formula	space group	system	functional	remark	result
BaSr3Pd	I4mm	-	OFR2	-	DOS near E$_F$ (about ±0.2 eV) 0.705 states/eV per atom
InYGa	P-62m	-	mBEEF	-	DOS near E$_F$ (about ±0.2 eV) 0.604 states/eV per atom
Al$_3$Mn$_5$	Im-3m	-	LDA (VWN)	-	DOS near E$_F$ (about ±0.2 eV) 1.458 states/eV per atom; spin polarization P close to the Fermi level -25.26 %; largest local spin magnetic moment μ$_{spin}$ 2.217 Bohr magnetons
TaNiSi4	R-3m	-	r2SCAN+rVV10	-	DOS near E$_F$ (about ±0.2 eV) 0.409 states/eV per atom
In$_2$Pd$_3$	Fddd	on the lattice of Au3In2	DFT-PBEsol	doubtful: it relaxed to a cell whose proportions differ from the given one's by over 8%	DOS near E$_F$ (about ±0.2 eV) 0.409 states/eV per atom
Ba$_4$C$_3$F	Pm-3m	on the lattice of Ba4O3F	HISS	-	DOS near E$_F$ (about ±0.2 eV) 0.881 states/eV per atom
PtTe	R-3m	-	OFR2	-	DOS near E$_F$ (about ±0.2 eV) 0.470 states/eV per atom; mean magnitude of the group velocity on the Fermi surface 7.812 10⁵ m/s
Sn$_2$Pd$_4$MgSr	R-3m	-	WC	-	DOS near E$_F$ (about ±0.2 eV) 0.448 states/eV per atom